Simulation summary

According to r²SCAN, zirconium nitride (Zr3N2) [R-3m] has a shear modulus of 105 GPa, a Young's modulus of 267 GPa, a Poisson ratio of 0.27, a density of 6.88 g/cm³, a hydrostatic bulk modulus of 196 GPa and a universal anisotropy index of 0.98.

At the r²SCAN level, titanium niobium nitride (TiNb2N) [P4/nmm] shows a shear modulus of 48 GPa and a Young's modulus of 134 GPa.

According to r2SCAN+rVV10, titanium oxide (Ti5O2) [C2/m] has a shear modulus of 102 GPa and a Young's modulus of 258 GPa.

At the r2SCAN+rVV10 level, MnSn4Se5 [I4] shows a shear modulus of 21.5 GPa, a Young's modulus of 54.4 GPa, a Poisson ratio of 0.26, a density of 5.93 g/cm³, a hydrostatic bulk modulus of 37.2 GPa and a universal anisotropy index of 3.2.

According to r²SCAN, Ag6SbAsS6 [R3] has a shear modulus of 9.6 GPa, a Young's modulus of 26.1 GPa, a Poisson ratio of 0.36, a density of 5.51 g/cm³, a hydrostatic bulk modulus of 30.3 GPa and a universal anisotropy index of 1.1.

According to r2SCAN+rVV10, tantalum cobalt selenide (Ta4CoSe2) [I4/mmm] has a shear modulus of 49.4 GPa and a Young's modulus of 125 GPa.

According to r²SCAN, RhPd2Pt3 intermetallic [P4/mmm] has a shear modulus of 77.4 GPa, a Young's modulus of 209 GPa, a Poisson ratio of 0.35, a density of 16.7 g/cm³, a hydrostatic bulk modulus of 226 GPa and a universal anisotropy index of 0.59.

According to r²SCAN, Zn3As2O6 [Pbam] has a shear modulus of 19.5 GPa, a Young's modulus of 52.2 GPa, a Poisson ratio of 0.34, a density of 4.26 g/cm³, a hydrostatic bulk modulus of 47.3 GPa and a universal anisotropy index of 0.78. In experiments on it, the density is 4.28 g/cm³ (reinerite, calculated from X-ray cell).

At the r²SCAN level, RuAsP [Pmn21] shows a shear modulus of 133 GPa, a Young's modulus of 321 GPa, a Poisson ratio of 0.20, a density of 7.30 g/cm³, a hydrostatic bulk modulus of 177 GPa and a universal anisotropy index of 0.45. As measured, RuAsP (loellingite, Pnnm) has a density of 7.41 g/cm³ (298 K).

According to r²SCAN, Ag2Au3Ga2 intermetallic [C2/m] has a shear modulus of 21.8 GPa, a Young's modulus of 61.1 GPa, a Poisson ratio of 0.40, a density of 12.9 g/cm³, a hydrostatic bulk modulus of 91.3 GPa and a universal anisotropy index of 1.3.

At the r²SCAN level, Li2Al2TiSi3O12 [P21] shows a shear modulus of 35 GPa and a Young's modulus of 91 GPa.

At the r²SCAN level, lanthanum tin selenide (La2SnSe) [R-3m] shows a shear modulus of 27 GPa and a Young's modulus of 70 GPa.

According to r²SCAN, Cs2LiPO4 [Cmc21] has a shear modulus of 15.1 GPa, a Young's modulus of 39.2 GPa, a Poisson ratio of 0.30, a density of 4.31 g/cm³, a hydrostatic bulk modulus of 31.5 GPa and a universal anisotropy index of 2.0.

At the r²SCAN level, LiIr2O6 [P321] shows a shear modulus of 121 GPa and a Young's modulus of 304 GPa.

According to r²SCAN, Ti4RuCu intermetallic [P4/mmm] has a shear modulus of 73.9 GPa, a Young's modulus of 191 GPa, a Poisson ratio of 0.29, a density of 6.46 g/cm³, a hydrostatic bulk modulus of 149 GPa and a universal anisotropy index of 0.33.

At the r2SCAN+rVV10 level, hexagonal Gd2O2S [P-3m1] shows a shear modulus of 67 GPa and a Young's modulus of 171 GPa.

According to r2SCAN+rVV10, Hg2CdSeS2 [I-4m2] has a shear modulus of 13 GPa and a Young's modulus of 36 GPa.

According to r²SCAN, K2Pt intermetallic [Fm-3m] has a shear modulus of 7.8 GPa, a Young's modulus of 20.3 GPa, a Poisson ratio of 0.30, a density of 4.22 g/cm³, a hydrostatic bulk modulus of 17.0 GPa and a universal anisotropy index of 0.14.

At the r²SCAN level, TaCo47Ga16 [Fmm2] shows a shear modulus of 88 GPa and a Young's modulus of 227 GPa.

According to r²SCAN, zinc beryllium selenide (ZnBe2Se3) [Cc] has a shear modulus of 46 GPa and a Young's modulus of 114 GPa.

At the r2SCAN+U level, cadmium cobalt fluoride (CdCoF6) [R-3] shows a shear modulus of 20.4 GPa, a Young's modulus of 50.8 GPa, a Poisson ratio of 0.25, a density of 4.74 g/cm³, a hydrostatic bulk modulus of 31.8 GPa and a universal anisotropy index of 5.2.

At the r2SCAN+rVV10 level, AgSb2TeSe3 [R-3m] shows a shear modulus of 9.4 GPa, a Young's modulus of 26.6 GPa, a Poisson ratio of 0.42, a density of 5.94 g/cm³, a hydrostatic bulk modulus of 54.8 GPa and a universal anisotropy index of 1.7.

At the r²SCAN level, iron nickel phosphide (Fe2NiP) [I-4] shows a shear modulus of 72.5 GPa, a Young's modulus of 192 GPa, a Poisson ratio of 0.32, a density of 7.52 g/cm³, a hydrostatic bulk modulus of 180 GPa and a universal anisotropy index of 0.32.

According to r²SCAN, Mg3TaRh4 intermetallic [Pmmm] has a shear modulus of 73.5 GPa, a Young's modulus of 189 GPa, a Poisson ratio of 0.29, a density of 9.14 g/cm³, a hydrostatic bulk modulus of 147 GPa and a universal anisotropy index of 0.12.